First-principles data

Q: What does DFT-PBEsol give for monoclinic EuTiTaO6 (Cm)?
A: The f → unoccupied band transition energy within Hubbard-I is 8.4 eV.

Task: estimate the DFT-PBEsol result for cubic GdAu2In (Fm-3m).
Answer: f → unoccupied band transition energy within Hubbard-I 8.0 eV

Q: What does DFT-PBEsol give for EuMg2NbN4 (Fmm2)?
A: The f → unoccupied band transition energy within Hubbard-I is 7.5 eV.

Q: What does DFT-PBEsol give for orthorhombic LaSmAl (Pnma)?
A: The f → unoccupied band transition energy within Hubbard-I is 5.4 eV.

Task: estimate the DFT-PBEsol result for layered perovskite Na2Eu2Ti3O10.
Answer: f → unoccupied band transition energy within Hubbard-I 8.8 eV

Q: What does DFT-PBEsol give for tetragonal TmWIr6 (P4/mmm)?
A: The f → unoccupied band transition energy within Hubbard-I is 3.2 eV.

Task: estimate the DFT-PBEsol result for orthorhombic U4BeSi3 (Pmm2).
Answer: f → unoccupied band transition energy within Hubbard-I 0.3 eV

Q: What does DFT-PBEsol give for rhombohedral RbSmTe2 (R-3m)?
A: The f → unoccupied band transition energy within Hubbard-I is 6.6 eV.